Simulation summary

r2SCAN+SOC predicts that magnesium indium telluride (I-4, tetragonal) has a undoped carriers of each sign (900 K) of 7.8e+15 per cm³.
HSE06+SOC predicts that Sn3SeS3 (P21/m) has a undoped carriers of each sign (300 K) of 2e+17 per cm³, a undoped carriers of each sign (600 K) of 4.2e+18 per cm³ and a undoped carriers of each sign (900 K) of 1.8e+19 per cm³.
r2SCAN+SOC predicts that Bi2Ba4O (P21/m, monoclinic) (remark: The undoped crystal's own electrons and holes change the coefficient by 10 μV/K or more up to 10¹⁸ per cm³ at 600 K and up to 10¹⁹ at 900 K, and the second set's often at heavier doping and lower temperature too. Those values hang on the gap, and on giving electrons and holes the same relaxation time. r2SCAN usually makes a gap too narrow. HSE06 gives these bands a gap of 0.61 eV) has a undoped carriers of each sign (300 K) of 3.9e+13 per cm³, a undoped carriers of each sign (600 K) of 8.2e+16 per cm³ and a undoped carriers of each sign (900 K) of 1.7e+18 per cm³.
HSE06+SOC gives ordered Ge0.4375Si0.5625 (Pm, monoclinic) a undoped carriers of each sign (600 K) of 4.1e+15 per cm³ and a undoped carriers of each sign (900 K) of 1.9e+17 per cm³.